| formula | symmetry | theory | result |
|---|---|---|---|
| tetragonal HfCuGa$_5$ | #123 | r²SCAN | bare Drude plasma energy 6.38 eV; minimum Drude plasma frequency over polarization directions 5.98 eV; ħω of the lowest plasmon 14.52 eV; LSPR quality factor −ε′/ε″ (λ = 633 nm) 0.39; solar absorptance of an opaque sample 29 %; visible transmittance T$_{vis}$ at a film thickness of 10 nm 16 % |
| cubic Zr$_6$Tl$_2$H | #225 | r²SCAN | bare Drude plasma energy 3.19 eV; ħω of the lowest plasmon 15.07 eV; LSPR quality factor −ε′/ε″ (λ = 633 nm) 0.10; solar absorptance of an opaque sample 40 %; visible transmittance T$_{vis}$ at a film thickness of 10 nm 25 %; average interband contribution to Im(ε) in the 800–2500 nm range 48 |
| Ti3TcZn2 | P4/mmm | r²SCAN | bare Drude plasma energy 2.88 eV; ħω of the lowest plasmon 15.38 eV; solar absorptance of an opaque sample 46 %; visible transmittance T$_{vis}$ at a film thickness of 10 nm 17 %; average interband contribution to Im(ε) in the 800–2500 nm range 27 |
| orthorhombic MgPdAuZn | #47 | r²SCAN | bare Drude plasma energy 8.02 eV; minimum Drude plasma frequency over polarization directions 7.52 eV; LSPR quality factor −ε′/ε″ (λ = 633 nm) 0.99; solar absorptance of an opaque sample 22 %; visible transmittance T$_{vis}$ at a film thickness of 10 nm 38 %; spectral width of the indefinite-permittivity range 0.00 eV |
| cubic Ca$_4$CuIn$_{12}$ | #229 | r²SCAN | bare Drude plasma energy 5.28 eV; ħω of the lowest plasmon 11.52 eV; LSPR quality factor −ε′/ε″ (λ = 633 nm) 1.4; solar absorptance of an opaque sample 20 %; visible transmittance T$_{vis}$ at a film thickness of 10 nm 23 %; average interband contribution to Im(ε) in the 800–2500 nm range 64 |
| hexagonal CaMoB$_4$ | #191 | r²SCAN | bare Drude plasma energy 4.64 eV; minimum Drude plasma frequency over polarization directions 2.59 eV; ħω of the lowest plasmon 6.00 eV; solar absorptance of an opaque sample 45 %; visible transmittance T$_{vis}$ at a film thickness of 10 nm 34 %; spectral width of the indefinite-permittivity range 0.00 eV |
| trigonal NiRhBi$_2$ | #164 | r²SCAN | bare Drude plasma energy 6.11 eV; minimum Drude plasma frequency over polarization directions 5.09 eV; ħω of the lowest plasmon 16.02 eV; LSPR quality factor −ε′/ε″ (λ = 633 nm) 0.45; solar absorptance of an opaque sample 34 %; visible transmittance T$_{vis}$ at a film thickness of 10 nm 31 % |
| orthorhombic Ca$_2$NiRh$_4$B$_4$ | #69 | r²SCAN | bare Drude plasma energy 2.13 eV; minimum Drude plasma frequency over polarization directions 2.03 eV; ħω of the lowest plasmon 12.93 eV; LSPR quality factor −ε′/ε″ (λ = 633 nm) 0.10; solar absorptance of an opaque sample 47 %; visible transmittance T$_{vis}$ at a film thickness of 10 nm 26 % |
| NaCl-type praseodymium phosphide | - | r²SCAN+rVV10 | bare Drude plasma energy 1.79 eV; ħω of the lowest plasmon 10.65 eV; solar absorptance of an opaque sample 64 %; visible transmittance T$_{vis}$ at a film thickness of 10 nm 45 %; average interband contribution to Im(ε) in the 800–2500 nm range 12 |
| monoclinic Y$_4$SbAs$_2$P | #10 | r²SCAN+rVV10 | bare Drude plasma energy 1.76 eV; minimum Drude plasma frequency over polarization directions 1.64 eV; ħω of the lowest plasmon 15.99 eV; solar absorptance of an opaque sample 63 %; visible transmittance T$_{vis}$ at a film thickness of 10 nm 40 %; spectral width of the indefinite-permittivity range 0.00 eV |